DFT results

formula & theory & result \\
\hline
CsCl-type NdZn(110)/hexagonal GaN(11$\bar{2}$0) junction & r2SCAN+rVV10 & shortest distance across the interface 2.08 Å; interface dipole -1.08 eV \\
cubic LaMg$_{2}$(100)/cubic AlP(100) junction & r2SCAN+rVV10 & shortest distance across the interface 2.56 Å \\